According to r2SCAN with HSE06 band edges, an As monovacancy in barium magnesium arsenide (BaMg5As4) (P-3m1) (Wyckoff position 2d (1/3, 2/3, 0.39)) (remark: further charges may be stable) has a no-phonon line energy for electron trapping by the defect in charge state +2 of 1.06 eV, an E_rel (e⁻ capture at q = +2) of 0.43 eV, a mean phonon energy of the q → q − 1 electron-capture transition with q = +2 of 24 meV, a lower bound on the HR factor for electron capture at charge +2 of 17.8, a classical activation energy for non-radiative electron capture by a centre of charge +2 of 0.23 eV and a PL peak position for radiative electron capture by the +2 charge state of 0.63 eV.
According to r2SCAN+DMFT at 600 K with a fixed double counting, paramagnetic, Ni3Rh4 intermetallic (I4/mmm) (double counting: fixed, kelvin: 600) has a DMFT gap in the paramagnetic phase of 0.0 eV and a m*/m_DFT from DMFT of 1.47.
At the HSE06 with spin–orbit coupling level, n-type carriers in GaGeO3 (P-31m) shows a Seebeck coefficient (1e+18 cm⁻³ doping, 300 K) of -339 uV/K, a Seebeck coefficient (1e+19 cm⁻³ doping, 300 K) of -157 uV/K and a Seebeck coefficient (1e+20 cm⁻³ doping, 300 K) of -43 uV/K.
At the r2SCAN+rVV10 level, AlN(10-10) on PbI2(0001) [4H polytype] shows a separation work of 0.342 J/m2, a shortest distance across the interface of 2.89 Å and an interface dipole potential step ΔV of 0.628 eV.
According to HSE06+D3, scheelite-type PbWO4 (I41/a) (remark: D3 may have made this false; of the electrons alone, at long wavelengths) has a refraction index of 2.10 and a birefringence Δn of 0.0568. In the lab, it shows a refractive index of 2.2 (at emission maximum, 420-425 nm) and a size of the birefringence of 0.08 (stolzite, at 589 nm).
According to PET-MAD-S 1.6 (machine-learned potential), lanthanum indium silicide (LaInSi2) (P-3m1) has a min. optical phonon freq. at Γ (imag. as negative) of 55.47 cm-1.
According to r²SCAN, Ta4NbIr5 (P4/mmm) has a G-modulus of 114 GPa, a modulus of elasticity of 303 GPa, a negative ratio of transverse to axial strain of 0.33, a crystallographic density Dx of 18.6 g/cm^3, a B of 291 GPa and a universal elastic anisotropy index of 0.79.
At the r²SCAN level, the (010) face of Ho2Al intermetallic (Pnma) shows a workfunction of 3.61 eV.
At the r²SCAN level, LaEu2Pt3Pb3 intermetallic (Amm2) shows an absolute local spin moment on Eu including SOC of 6.73 μB.
At the r2SCAN+rVV10 level, SrCaPtAl intermetallic (R3m) shows an absorption cross section per unit volume of a small sphere in water from 400 to 700 nm of 47 μm²/μm³ and an absorption cross section per unit volume of a small sphere in water from 700 to 1350 nm of 10 μm²/μm³.
According to TASK, sodium lithium tin oxide (Na2Li2SnO4) (C2/m) has a conduction-band effective mass of 0.51 m₀.
At the r2SCAN+rVV10 with HSE06 band edges level, Mo(110) bonded to layered boron nitride-structured BN(0001) shows a barrier height ΦBn of 2.82 eV.
According to r2SCAN with HSE06 band edges, interstitial Mo in diamond cubic Si (Fd-3m) (in the growth regime where the defect forms most readily) has an E_f(q = +3, EF = E_VBM) of 4.23 eV, an E_f(q = +2, EF = E_VBM) of 3.30 eV, an E_f(q = +1, EF = E_VBM) of 3.29 eV, an E_f(q = 0, EF = E_VBM) of 3.71 eV, an E_f(q = -1, EF = E_VBM) of 4.97 eV and an E_f(q = -2, EF = E_VBM) of 6.70 eV.
According to r²SCAN, CuAg2Au intermetallic (I4/mmm) has a K0 of 125 GPa.
At the r2SCAN+U level, Ra2MnUO6 (Fm-3m) shows an energy above hull (E_hull) of 0.0 meV per atom and a crystallographic density Dx of 8.83 g/cm^3.
At the GGA-PBEsol level, Fe substituting for Ru in RuCo2Ni (P-6m2) (1 in 9) (remark: doubtful) shows a net spin magnetic moment per cell of 31.44 μB.
According to r²SCAN, bismuth tin oxide (Bi12SnO20) (I23) (under uniaxial strain of -3.6% in the [111] direction) has a strain energy per atom of 4.795 meV per atom and a σ (uniaxial, tension positive) of -2.585 GPa.
According to r²SCAN, ScNi intermetallic (Pm-3m) (NM calculation) has a crystallographic density Dx of 5.53 g/cm^3, a cohesion energy of 4.81 eV per atom and an electronic DOS g(EF) of 0.654 per eV per atom.
At the HSE06 level, IrGa4Al intermetallic (I4/mcm) (-1.2% equibiaxial strain in (001)) shows a calculated electronic band gap of 0.00 eV.
According to r²SCAN, strontium gallium oxide (SrGa4O7) (Pmn21) (remark: signs depend on the cell's orientation) has an electrooptic constant r13 of 2.07 pm/V, an electrooptic constant r33 of 1.65 pm/V, an electrooptic constant r51 of 1.47 pm/V, an electrooptic constant r23 of 0.93 pm/V and an electrooptic constant r42 of 0.23 pm/V.
At the r2SCAN+rVV10 level, Ba6N3Te (P21/m) shows a number of electrons in occupied 5p states per Te atom of 5.3 and a Te 5p-band center vs. EF (occupied states) of -2.84 eV.
At the GAM level, ordered BeCd0.5Zn0.5O2 (P3m1) (remark: doubtful) shows an ε(0) of 14.7.
At the HSE12 level, nickel copper selenide (Ni2CuSe6) (C2/m) (under uniaxial strain of +2% in the [010] direction) shows a D(E) averaged from about 0.2 eV below to about 0.2 eV above EF of 0.406 states/eV per atom.
At the r2SCAN+rVV10 with HSE06 band edges level, a F substitutional on S in PdGeS3 (C2/m) (Wyckoff 4i, at 0.13 0 0.97 in direct coordinates) shows a N_unpaired (q = +1) of 0.00, a N_unpaired (q = 0) of 1 and a N_unpaired (q = -1) of 0.00.
According to r2SCAN+D3(BJ)+SOC, Zr2Ir intermetallic (I4/mmm) has a ΔHf of -0.66 eV per atom.
According to r²SCAN, Ba2Au2Al (C2/m) has a ρ × λ (worst axis) of 58.6 ×10⁻¹⁶ Ω m².
According to r2SCAN+D3, amorphous S0.295Se0.295Ge0.22As0.19 (remark: a learned potential made the glass) has a calculated E_gap (excl. tail states) of 1.90 eV.
At the r²SCAN level, Hf4MoIr3 intermetallic (I4/mmm) shows a reflectance (λ = 450 nm) of 53 %, a reflectance (λ = 550 nm) of 52 %, a reflectance (λ = 633 nm) of 51 % and a reflectance (λ = 650 nm) of 51 %.
At the r2SCAN+U level, MgNiSnO(PO4)2 (Pnma) shows an effective hole mass parallel to b of 1.3 m₀, a hole eff. mass (a direction) of 10 m₀ and a hole effective mass along c of 37 m₀.
At the r2SCAN shifted to the HSE06 gap level, zinc scandium indium fluoride (ZnScInF6) (P312) shows a direct absorption onset at α = 1 μm⁻¹ of 5.08 eV, a calculated absorption threshold measured from the band-gap energy of 0.20 eV, a direct absorption onset at α = 10 μm⁻¹ of 5.30 eV, a direct-transition absorption coefficient α(589 nm) of 0.00 per μm and an ideal PCE at 0.5 μm absorber thickness (direct transitions only) of 0.0 %.
At the r²SCAN level, ordered In0.5Ga0.5F2 (Cmcm) shows a nearest-neighbour Ga–F distance of 1.85 Å and a nearest-neighbour In–F distance of 2.69 Å.
According to BEEF-vdW, HgZn2CdSSe3 (Cm) (-1.5% biaxial strain in the (001) plane) has an atomic volume of 26.0 Å³ per atom.